r2SCAN+rVV10 predicts that NbIrSe4 (Cm) has an EFG tensor eigenvalue V_zz for Nb of -8.48 ×10²¹ V/m², a quadrupole asymmetry parameter for niobium of 0.28, a magnitude of e²qQ/h at the Nb site of 65.6 MHz and a Nb NQR frequency ν_NQR (highest line) of 10.9 MHz.
r2SCAN meta-GGA gives Sc8O2N (P-3m1, trigonal) an EFG tensor eigenvalue V_zz for N of -0.37 ×10²¹ V/m², a quadrupole asymmetry parameter for nitrogen of 0.00, a magnitude of e²qQ/h at the N site of 0.185 MHz and a N NQR frequency ν_NQR (highest line) of 0.139 MHz.
r2SCAN meta-GGA gives ZnCoON (P4/nmm, tetragonal) an EFG tensor eigenvalue V_zz for N of -1.02 ×10²¹ V/m², a quadrupole asymmetry parameter for nitrogen of 0.53, a magnitude of e²qQ/h at the N site of 0.505 MHz and a N NQR frequency ν_NQR (highest line) of 0.446 MHz.
r2SCAN meta-GGA gives LiMgF3 (R3c, rhombohedral) an EFG tensor eigenvalue V_zz for Li of 0.071 ×10²¹ V/m², a quadrupole asymmetry parameter for lithium of 0.00, a magnitude of e²qQ/h at the Li site of 0.068 MHz, a Li NQR frequency ν_NQR (highest line) of 0.034 MHz, an EFG tensor eigenvalue V_zz for Mg of 0.116 ×10²¹ V/m² and a quadrupole asymmetry parameter for magnesium of 0.00.
r2SCAN+rVV10 gives RbAcS2 (R-3m) an EFG tensor eigenvalue V_zz for S of 0.22 ×10²¹ V/m², a quadrupole asymmetry parameter for sulfur of 0.00, a magnitude of e²qQ/h at the S site of 0.370 MHz and a S NQR frequency ν_NQR (highest line) of 0.185 MHz.
r2SCAN+rVV10 predicts that C7H5ClN4 (P-1, triclinic) has an EFG tensor eigenvalue V_zz for Cl of 34.8 ×10²¹ V/m², a quadrupole asymmetry parameter for chlorine of 0.14, a magnitude of e²qQ/h at the Cl site of 68.8 MHz and a Cl NQR frequency ν_NQR (highest line) of 34.5 MHz.
r2SCAN meta-GGA predicts that AgTaO2F2 (P21/m, monoclinic) has an EFG tensor eigenvalue V_zz for Ag of -8.14 ×10²¹ V/m², a quadrupole asymmetry parameter for silver of 0.19, an EFG tensor eigenvalue V_zz for Ta of -7.35 ×10²¹ V/m², a quadrupole asymmetry parameter for tantalum of 0.96, a magnitude of e²qQ/h at the Ta site of 563 MHz and a Ta NQR frequency ν_NQR (highest line) of 109 MHz.
r2SCAN+rVV10 gives Cs2YGaBr6 (P21/c, monoclinic) an EFG tensor eigenvalue V_zz for Cs of 2.92 ×10²¹ V/m², a quadrupole asymmetry parameter for cesium of 0.47, a magnitude of e²qQ/h at the Cs site of 0.242 MHz, a Cs NQR frequency ν_NQR (highest line) of 0.051 MHz, an EFG tensor eigenvalue V_zz for Y of 0.42 ×10²¹ V/m² and a quadrupole asymmetry parameter for yttrium of 0.87.
r2SCAN meta-GGA predicts that Ag2InGaO4 (P-3m1, trigonal) has an EFG tensor eigenvalue V_zz for Ga of 4.78 ×10²¹ V/m², a quadrupole asymmetry parameter for gallium of 0.00, a magnitude of e²qQ/h at the Ga site of 19.8 MHz and a Ga NQR frequency ν_NQR (highest line) of 9.88 MHz.
r2SCAN meta-GGA predicts that Fe4CuZn4 (I4/mmm, tetragonal) has an EFG tensor eigenvalue V_zz for Zn of -2.08 ×10²¹ V/m², a quadrupole asymmetry parameter for zinc of 0.24, a magnitude of e²qQ/h at the Zn site of 6.15 MHz and a Zn NQR frequency ν_NQR (highest line) of 1.82 MHz.
r2SCAN+U+rVV10 predicts that FrNiBr3 (P63/mmc) has an EFG tensor eigenvalue V_zz for Br of -18.2 ×10²¹ V/m², a quadrupole asymmetry parameter for bromine of 0.51, a magnitude of e²qQ/h at the Br site of 136 MHz and a Br NQR frequency ν_NQR (highest line) of 70.7 MHz.
r2SCAN meta-GGA gives MgNiPd2 (P4/mmm, tetragonal) an EFG tensor eigenvalue V_zz for Mg of -0.08 ×10²¹ V/m², a quadrupole asymmetry parameter for magnesium of 0.00, a magnitude of e²qQ/h at the Mg site of 0.406 MHz, a Mg NQR frequency ν_NQR (highest line) of 0.122 MHz, an EFG tensor eigenvalue V_zz for Ni of 6.82 ×10²¹ V/m² and a quadrupole asymmetry parameter for nickel of 0.00.
r2SCAN meta-GGA predicts that Lu2Os2Si2C (C2/m, monoclinic) has an EFG tensor eigenvalue V_zz for Lu of -5.96 ×10²¹ V/m², a magnitude of e²qQ/h at the Lu site of 503 MHz, a Lu NQR frequency ν_NQR (highest line) of 108 MHz, an EFG tensor eigenvalue V_zz for Si of 3.23 ×10²¹ V/m² and a quadrupole asymmetry parameter for silicon of 0.85.
r2SCAN+rVV10 predicts that RbY2CuTe4 (Cmcm, orthorhombic) has an EFG tensor eigenvalue V_zz for Cu of 2.31 ×10²¹ V/m², a quadrupole asymmetry parameter for copper of 0.94, a magnitude of e²qQ/h at the Cu site of 12.3 MHz and a Cu NQR frequency ν_NQR (highest line) of 7.00 MHz.
r2SCAN+rVV10 gives BaYAlTe4 (P21/m, monoclinic) an EFG tensor eigenvalue V_zz for Ba of -5.13 ×10²¹ V/m², a quadrupole asymmetry parameter for barium of 0.03, a magnitude of e²qQ/h at the Ba site of 29.3 MHz, a Ba NQR frequency ν_NQR (highest line) of 14.6 MHz, an EFG tensor eigenvalue V_zz for Y of 5.86 ×10²¹ V/m² and a quadrupole asymmetry parameter for yttrium of 0.97.
r2SCAN meta-GGA predicts that ScPt6Al (P4/mmm, tetragonal) has an EFG tensor eigenvalue V_zz for Sc of 0.22 ×10²¹ V/m², a quadrupole asymmetry parameter for scandium of 0.00, a magnitude of e²qQ/h at the Sc site of 1.18 MHz, a Sc NQR frequency ν_NQR (highest line) of 0.252 MHz, an EFG tensor eigenvalue V_zz for Al of -0.16 ×10²¹ V/m² and a quadrupole asymmetry parameter for aluminum of 0.00.
r2SCAN+rVV10 gives Nb2CS2 (R-3m) an EFG tensor eigenvalue V_zz for Nb of -2.93 ×10²¹ V/m², a quadrupole asymmetry parameter for niobium of 0.00, a magnitude of e²qQ/h at the Nb site of 22.7 MHz, a Nb NQR frequency ν_NQR (highest line) of 3.78 MHz, an EFG tensor eigenvalue V_zz for C of 0.19 ×10²¹ V/m² and a quadrupole asymmetry parameter for carbon of 0.01.
r2SCAN+rVV10 gives C20H18N8NiS4 (P-1, triclinic) an EFG tensor eigenvalue V_zz for Ni of -15.2 ×10²¹ V/m², a quadrupole asymmetry parameter for nickel of 0.62, a magnitude of e²qQ/h at the Ni site of 59.4 MHz and a Ni NQR frequency ν_NQR (highest line) of 31.5 MHz.
r2SCAN+rVV10 gives Pb2AuI7 (P-1, triclinic) an EFG tensor eigenvalue V_zz for Pb of 8.54 ×10²¹ V/m² and a quadrupole asymmetry parameter for lead of 0.48.
r2SCAN meta-GGA predicts that Li2GaAlS4 (I-4, tetragonal) has an EFG tensor eigenvalue V_zz for Ga of 0.00 ×10²¹ V/m², an EFG tensor eigenvalue V_zz for Al of 0.109 ×10²¹ V/m², a quadrupole asymmetry parameter for aluminum of 0.00, a magnitude of e²qQ/h at the Al site of 0.387 MHz, an Al NQR frequency ν_NQR (highest line) of 0.116 MHz and an EFG tensor eigenvalue V_zz for S of 8.90 ×10²¹ V/m².
r2SCAN meta-GGA predicts that Zr3Rh2PtAl3 (P-62m) has an EFG tensor eigenvalue V_zz for Zr of 3.80 ×10²¹ V/m², a quadrupole asymmetry parameter for zirconium of 0.61, a magnitude of e²qQ/h at the Zr site of 16.2 MHz, a Zr NQR frequency ν_NQR (highest line) of 4.56 MHz, an EFG tensor eigenvalue V_zz for Rh of 18.4 ×10²¹ V/m² and a quadrupole asymmetry parameter for rhodium of 0.00.
r2SCAN+rVV10 predicts that ordered Ba0.5Sr0.5Bi2 (Pm, monoclinic) has an EFG tensor eigenvalue V_zz for Ba of 3.38 ×10²¹ V/m², a quadrupole asymmetry parameter for barium of 0.18, a magnitude of e²qQ/h at the Ba site of 19.3 MHz, a Ba NQR frequency ν_NQR (highest line) of 9.70 MHz, an EFG tensor eigenvalue V_zz for Sr of 1.53 ×10²¹ V/m² and a quadrupole asymmetry parameter for strontium of 0.34.
r2SCAN meta-GGA gives PaRuAsH (P4/nmm, tetragonal) an EFG tensor eigenvalue V_zz for Ru of -1.53 ×10²¹ V/m², a quadrupole asymmetry parameter for ruthenium of 0.00, a magnitude of e²qQ/h at the Ru site of 17.1 MHz, a Ru NQR frequency ν_NQR (highest line) of 5.12 MHz, an EFG tensor eigenvalue V_zz for As of 2.06 ×10²¹ V/m² and a quadrupole asymmetry parameter for arsenic of 0.00.
r2SCAN meta-GGA gives NbMnRu2 (P4/mmm, tetragonal) an EFG tensor eigenvalue V_zz for Nb of 1.52 ×10²¹ V/m², a quadrupole asymmetry parameter for niobium of 0.10, a magnitude of e²qQ/h at the Nb site of 11.7 MHz, a Nb NQR frequency ν_NQR (highest line) of 1.95 MHz, an EFG tensor eigenvalue V_zz for Mn of 1.01 ×10²¹ V/m² and a quadrupole asymmetry parameter for manganese of 0.08.